First-principles data

We ran DFT (PBEsol) on AgPdNi2Si4 (Pm) and found that its conventional cell volume is 109.5 Å³, its number of formula units Z is 1 and its volume per atom is 13.69 Å³. We ran PET-MAD-S 1.6 (machine-learned potential) on Ga2AsSb (Pmn21) and found that its conventional cell volume is 205.8 Å³, its number of formula units Z is 2 and its volume per atom is 25.72 Å³. When Zr2TiSnS8 (C2/m) is calculated with PET-MAD-S 1.6 (machine-learned potential), the conventional cell volume is 551.4 Å³ and the number of atoms in the cell is 24. We ran r²SCAN+rVV10 on KPd2In3 (Cmcm) and found that its conventional cell volume is 571.2 Å³, its number of atoms in the cell is 24 and its volume per atom is 23.80 Å³. When Zn2HfF8 (C2/m) is calculated with r2SCAN meta-GGA, the conventional cell volume (22 atoms) is 277.2 Å³. We ran DFT-LDA on AlIn3NSb3 (R3m) and found that its conventional cell volume (hexagonal axes, 24 atoms) is 633.0 Å³ and its volume per atom is 26.37 Å³. We ran MACE-MPA-0 (machine-learned potential) on Li11MgNi4Ag2 (Cm) and found that its conventional cell volume (36 atoms) is 514.7 Å³ and its volume per atom is 14.30 Å³. We ran r²SCAN+SOC on Hf3ScTi4P4 (I4mm) and found that its conventional cell volume (Z = 2) is 385.9 Å³ and its volume per atom is 16.08 Å³. When MgHgO2 (R-3m) is calculated with HSE06 hybrid DFT, the conventional cell volume (hexagonal axes) is 161.2 Å³ and the number of atoms in the cell is 12. We ran r²SCAN+U on U3O7F (Amm2) and found that its conventional cell volume is 344.1 Å³ and its number of atoms in the cell is 22. When KBe3VF9 (P-6c2) is calculated with r²SCAN+U, the conventional cell volume (Z = 2) is 369.6 Å³ and the volume per atom is 13.20 Å³. We ran SevenNet-0 (machine-learned potential) on Ag2V3S6Te (P-62m) and found that its conventional cell volume is 213.1 Å³, its number of atoms in the cell is 12 and its volume per atom is 17.75 Å³. When Zn4InGaMg2 (P-1) is calculated with DFT (PBEsol) (remark: doubtful: it relaxed to a cell whose proportions differ from the given one's by over 8%), the conventional cell volume is 140.8 Å³ and the number of formula units Z is 1. We ran r2SCAN meta-GGA on TlBiHf2(BO3)4 (R-3) and found that its conventional cell volume (hexagonal axes, Z = 3) is 765.6 Å³. We ran MEAM (force field) on L10 CoPt (P4/mmm) and found that its conventional cell volume is 27.01 Å³ and its number of atoms in the cell is 2. When Hf2Ni2AlSb (I-42d) is calculated with SevenNet-l3i5 (machine-learned potential), the conventional cell volume is 441.9 Å³ and the number of atoms in the cell is 24. When Sr2NbO4 (I4/mmm) is calculated with DFT (PBEsol), the conventional cell volume is 200.7 Å³ and the number of formula units Z is 2. We ran r2SCAN meta-GGA on KYSn (Pnma) and found that its conventional cell volume (12 atoms) is 425.5 Å³. We ran r2SCAN meta-GGA on Mn7CuSi13 (Cc) and found that its conventional cell volume (Z = 4) is 1005 Å³. We ran r²SCAN+rVV10 on Co2Ni4In2BC (I4/mmm) and found that its conventional cell volume (20 atoms) is 227.1 Å³. We ran r2SCAN meta-GGA on MoAs2Te2 (P3m1) and found that its conventional cell volume is 138.1 Å³ and its number of formula units Z is 1. We ran r2SCAN meta-GGA on YCr2B6 (Immm) and found that its conventional cell volume (18 atoms) is 163.6 Å³. When V2CN (P3m1) is calculated with r2SCAN meta-GGA, the conventional cell volume (Z = 3) is 105.2 Å³. We ran MACE-MPA-0 (machine-learned potential) on Be3Zn3Te4Se2 (P1) and found that its conventional cell volume (Z = 1) is 290.1 Å³ and its volume per atom is 24.17 Å³.